Computed values

## PtCaH4 (Immm), (100) slab, film 5.8 angstroms in thickness
HSE06 results
distance between the top and bottom atomic planes of the slab: 4.159 angstrom
minimum atomic pair distance r<sub>min</sub>: 1.635 angstrom

## NbVO<sub>4</sub> (P2/c), evaluated at temperature T = 600 K
r2SCAN+U results
upper cut-off frequency enclosing 50% of the integrated spectral thermal conductivity κ(ω) for 100 nm grains: 115 1/cm
upper cut-off frequency enclosing 90% of the integrated spectral thermal conductivity κ(ω) for 100 nm grains: 326 1/cm